Calculated properties

PBEsol predicts that Pd3Cd7 (space group Im-3m) has a volume of the conventional unit cell (Z = 4) of 815.8 Å³.